| Formula | Space group | Theory | Remark | Result |
|---|---|---|---|---|
| YScIr2Ge4 | Immm | DFT (r2SCAN) | - | states at the Fermi level 0.31 per eV per atom |
| PtGe2 | #58 | DFT (r2SCAN) | - | elongation of the equilibrium shape 1.08; flatness of the equilibrium shape 1.06; share of the equilibrium shape on its main form of face 31.1 %; mean surface energy of the equilibrium shape 1.03 J/m²; formation energy of a 5 nm particle -0.179 eV per atom; sphericity of the equilibrium shape 0.94 |
| ordered W0.25Mo0.75SeS | #156 | r2SCAN + SOC | The undoped crystal's own electrons and holes change the coefficient by 10 μV/K or more up to 10¹⁸ per cm³ at 600 K and up to 10¹⁹ at 900 K, and the second set's often at heavier doping and lower temperature too. Those values hang on the gap, and on giving electrons and holes the same relaxation time. r2SCAN usually makes a gap too narrow. HSE06 gives these bands a gap of 0.90 eV | undoped conductivity over relaxation time (a, 300 K) 2.7e-05 ×10¹⁸ per Ω m s; undoped conductivity over relaxation time (a, 600 K) 0.020 ×10¹⁸ per Ω m s; undoped conductivity over relaxation time (a, 900 K) 0.23 ×10¹⁸ per Ω m s |
| Au2CuVTe4 | P-42m | HISS | - | volume 29.6 Å³/atom |